Computed values

Task: estimate the r²SCAN+D3(BJ) result for a neutral sulfur-on-selenium antisite (S$_{Se}$) (site 2 of 3) in hexagonal TaW$_3$S$_2$Se$_6$ in P-6m2 (periodic cell with 48 atoms).
Answer: average nearest-neighbor outward relaxation at the defect site -0.027 Å and max. displacement of host atoms 0.027 Å

Q: What does r2SCAN give for a neutral gallium monovacancy (V$_{Ga}$) (site 1 of 6) in triclinic Ga$_3$AlN$_2$Sb$_2$ in P1 (periodic cell with 32 atoms) (remark: doubtful: the result may have an error that comes from the set-up or the analysis)?
A: The average nearest-neighbor outward relaxation at the defect site is 0.211 Å.

Task: estimate the r2SCAN result for a neutral scandium monovacancy (V$_{Sc}$) in tetragonal Y-Sc-Rh-Pt compound YScRhPt in P4mm (periodic cell with 32 atoms).
Answer: average nearest-neighbor outward relaxation at the defect site 0.089 Å and max. displacement of host atoms 0.275 Å

Q: What does r2SCAN give for a neutral rhodium monovacancy (V$_{Rh}$) in orthorhombic Y-Rh-Au compound Y$_5$Rh$_2$Au in Fmmm (periodic cell with 32 atoms)?
A: The average nearest-neighbor outward relaxation at the defect site is 0.029 Å and the max. displacement of host atoms is 0.096 Å.

Q: What does r2SCAN give for a neutral Cl vacancy (6-fold site) in Cs3CdCl5 in I4/mcm (36-atom cell)?
A: The average nearest-neighbor outward relaxation at the defect site is -0.544 Å and the max. displacement of host atoms is 0.556 Å.

Q: What does r2SCAN give for a neutral selenium-on-tellurium antisite (Se$_{Te}$) (site 4 of 4) in orthorhombic Hg$_3$Zn$_2$SeTe$_4$ in Imm2 (periodic cell with 30 atoms)?
A: The average nearest-neighbor outward relaxation at the defect site is -0.127 Å and the max. displacement of host atoms is 0.171 Å.

Q: What does r2SCAN give for a neutral aluminum monovacancy (V$_{Al}$) in tetragonal Hf-Ga-Al compound Hf$_2$Ga$_2$Al in P4/mbm (periodic cell with 40 atoms)?
A: The average nearest-neighbor outward relaxation at the defect site is -0.141 Å and the max. displacement of host atoms is 0.142 Å.

Task: estimate the r2SCAN result for a neutral boron monovacancy (V$_{B}$) in cubic titanium iridium boride (Ti$_2$Ir$_6$B) in Fm-3m (periodic cell with 36 atoms).
Answer: average nearest-neighbor outward relaxation at the defect site -0.083 Å and max. displacement of host atoms 0.083 Å

Task: estimate the r2SCAN result for a neutral zirconium monovacancy (V$_{Zr}$) (site 1 of 2) in hexagonal Zr$_4$InC$_2$S in P-6m2 (periodic cell with 32 atoms).
Answer: average nearest-neighbor outward relaxation at the defect site 0.127 Å and max. displacement of host atoms 0.127 Å

Q: What does r²SCAN+D3(BJ) give for a neutral tellurium monovacancy (V$_{Te}$) (site 1 of 3) in trigonal ZrTaSeTe$_3$ in P3m1 (periodic cell with 24 atoms)?
A: The average nearest-neighbor outward relaxation at the defect site is 0.481 Å and the max. displacement of host atoms is 0.551 Å.

Task: estimate the r²SCAN+D3(BJ) result for a neutral selenium monovacancy (V$_{Se}$) (site 3 of 9) in trigonal Sn$_2$Pt$_3$SSe$_9$ in P3m1 (periodic cell with 45 atoms).
Answer: average nearest-neighbor outward relaxation at the defect site 0.021 Å and max. displacement of host atoms 0.092 Å

Task: estimate the r²SCAN+D3(BJ) result for a neutral zirconium-on-tin antisite (Zr$_{Sn}$) (site 3 of 4) in trigonal ZrSn$_4$S$_4$Se$_6$ in P3m1 (periodic cell with 45 atoms).
Answer: average nearest-neighbor outward relaxation at the defect site 0.009 Å and max. displacement of host atoms 0.090 Å

Task: estimate the r2SCAN result for a neutral yttrium monovacancy (V$_{Y}$) (8-fold site) in tetragonal Y-Rh-Zn compound Y$_3$RhZn$_2$ in P4/mmm (periodic cell with 24 atoms).
Answer: average nearest-neighbor outward relaxation at the defect site -0.276 Å and max. displacement of host atoms 0.283 Å

Q: What does r2SCAN give for a neutral tantalum monovacancy (V$_{Ta}$) in orthorhombic TaO$_2$F in Imma (periodic cell with 32 atoms)?
A: The average nearest-neighbor outward relaxation at the defect site is -0.089 Å and the max. displacement of host atoms is 0.849 Å.

Task: estimate the r2SCAN result for a neutral palladium monovacancy (V$_{Pd}$) (11-fold site) in tetragonal platinum palladium arsenide (PtPd$_5$As) in P4/mmm (periodic cell with 28 atoms).
Answer: average nearest-neighbor outward relaxation at the defect site -0.041 Å and max. displacement of host atoms 0.070 Å